S2 Sb2 Te1 [R3m, No. 160] by HSE06 → theoretical minimum direct band gap 1.05 eV
Br4 Fr2 Mn1 [P2_1/m, No. 11] by r²SCAN+U+rVV10 → theoretical minimum direct band gap 4.05 eV, theoretical band gap with SOC 3.98 eV
Cu1 Na2 Rb1 S2 [I4/mmm, No. 139] by HSE06 → theoretical minimum direct band gap 3.61 eV, theoretical band gap with SOC 3.09 eV
Bi2 In1 K2 Rb1 S6 [P-3m1, No. 164] by HSE06 → theoretical minimum direct band gap 2.60 eV